Simulation summary

Task: estimate the r2SCAN+U result for monoclinic CaWBO5 (C2/c).
Answer: splitting between the top valence band and the next same-spin band 0.00 eV

Q: What does PBEsol give for Ta3Nb2W5 (P2/m)?
A: The density of states N(E) averaged over approximately E_F ± 0.4 eV is 0.751 states/eV per atom.

Q: What does PET-MAD-S 1.6 (machine-learned potential) give for hexagonal Ti-Pt-Pd-Ga compound Ti2PtPdGa2 (P-6m2) (at 16 gigapascals)?
A: The frequency of the lowest Γ-point optical mode (negative values denote imaginary frequencies) is 74.62 1/cm.

Task: estimate the r2SCAN+rVV10 result for Pm-3m YZn(110) on Pm-3m Ca3BiN(110) (remark: this method failed a lab check: work of separation).
Answer: work of separation per unit area 1.09 J/m2